Simulation summary

Mg<sub>20</sub>Sb<sub>13</sub> (P-3, #147) by r²SCAN+rVV10 -> cell volume V (66 atoms) 1701 Å³
SbAl2B2As5 (R3m) by HSE06 -> conventional cell volume (hexagonal axes) 613.3 Å³, number of atoms in the cell 30
hexagonal K<sub>3</sub>Bi (P6<sub>3</sub>/mmc, #194) by PET-OMAD-S (machine-learned potential) -> unit cell volume (8 atoms) 352.4 Å³, volume per atom 44.05 Å³
HfTiGe (P4/nmm, #129) by PBEsol -> cell volume (6 atoms) 103.2 Å³
coesite (SiO<sub>2</sub>) (C2/c, #15) by r2SCAN -> unit-cell volume 549.6 Å³, number of formula units Z 16, volume per atom 11.45 Å³
AlTi<sub>3</sub>O<sub>8</sub> (C2/m, #12) by r²SCAN+U -> unit cell volume (48 atoms) 535.7 Å³
Cd<sub>5</sub>ZnSeS<sub>3</sub>Te<sub>2</sub> (Cm, #8) by Stillinger-Weber (force field) -> conventional cell volume (Z = 2) 654.6 Å³
FeSi2 (P4/mmm) by r2SCAN -> unit cell volume 36.69 Å³, number of formula units Z 1, volume per atom 12.23 Å³
zinc-blende GaP (F-43m) by PBEsol+D3 -> cell volume (Z = 4) 162.5 Å³, volume per atom 20.31 Å³
YTiAl2O6 (I-42m) by PBE -> cell volume (20 atoms) 197.0 Å³
CaSr<sub>2</sub>RhO<sub>5</sub> (Immm, #71) by PBEsol -> cell volume (Z = 2) 251.7 Å³
ordered GeAs<sub>0.5</sub>P<sub>0.5</sub> (Amm2, #38) by PET-MAD-S 1.6 (machine-learned potential) -> unit-cell volume (24 atoms) 460.4 Å³
CoSnO<sub>3</sub> (R-3, #148) by PBEsol -> cell volume (hexagonal axes) 336.4 Å³, number of atoms in the cell 30, volume per atom 11.21 Å³
defect chalcopyrite ZnGa<sub>2</sub>Te<sub>4</sub> by r2SCAN -> volume of the conventional unit cell (Z = 2) 430.9 Å³
Pt<sub>7</sub>Al (Fm-3m, #225) by r2SCAN -> cell volume (Z = 4) 481.6 Å³, volume per atom 15.05 Å³
Ti<sub>6</sub>ZnGa (Pm-3, #200) by PBEsol -> volume of the conventional unit cell (Z = 1) 124.2 Å³
Li<sub>7</sub>O<sub>3</sub> (P4/nmm, #129) by r2SCAN -> conventional cell volume (80 atoms) 732.0 Å³, volume per atom 9.150 Å³
Ti<sub>2</sub>WCu (P4/mmm, #123) by EAM (force field) (remark: doubtful: it relaxed to a cell whose proportions differ from the given one's by over 8%) -> cell volume V (4 atoms) 63.38 Å³
LaGdSc2O6 (Pmc21) by PBE -> cell volume V 263.0 Å³, number of atoms in the cell 20, volume per atom 13.15 Å³
LiBiS (P2<sub>1</sub>/m, #11) by PBEsol -> cell volume 144.6 Å³, number of atoms in the cell 6
zircon-type LuVO4 (I41/amd) by r²SCAN+rVV10 -> unit-cell volume (Z = 4) 303.1 Å³
Y<sub>2</sub>Ni<sub>3</sub>RhB<sub>4</sub>C<sub>2</sub> (C222, #21) by MACE-MPA-0 (machine-learned potential) -> unit-cell volume (Z = 2) 271.1 Å³
Mg<sub>5</sub>Ti<sub>3</sub> (I4/mmm, #139) by PET-OMAD-S (machine-learned potential) -> unit cell volume (16 atoms) 307.5 Å³
MgSiPSb (Cc, #9) by PBEsol -> cell volume 396.8 Å³, number of atoms in the cell 16, volume per atom 24.80 Å³
Hf<sub>2</sub>Zr<sub>3</sub>Se<sub>4</sub>Te<sub>6</sub> (Cm, #8) by r²SCAN+D3(BJ) -> volume of the unit cell 866.5 Å³, number of atoms in the cell 30, volume per atom 28.88 Å³
Pd<sub>2</sub>CuSn (P4/mmm, #123) by LDA -> unit cell volume (4 atoms) 58.55 Å³
Ag2LaZn3 (P6/mmm) by r2SCAN -> conventional cell volume 115.2 Å³, number of atoms in the cell 6
La<sub>2</sub>Li<sub>3</sub>AlSn<sub>4</sub> (P-4m2, #115) by PBEsol -> unit cell volume 225.4 Å³, number of formula units Z 1
P (I4/mmm, #139) by HSE06+D3(BJ) -> cell volume (2 atoms) 28.77 Å³
Pb<sub>3</sub>(PO<sub>4</sub>)<sub>2</sub> (C2, #5) by r²SCAN+rVV10 -> volume of the conventional unit cell 350.2 Å³, number of atoms in the cell 26
Sr<sub>5</sub>V<sub>4</sub>O<sub>15</sub> (P-3m1, #164) by r2SCAN -> unit cell volume (24 atoms) 284.3 Å³
ScMg<sub>2</sub>Cu (Cmcm, #63) by r2SCAN -> cell volume V 313.9 Å³, number of formula units Z 4, volume per atom 19.62 Å³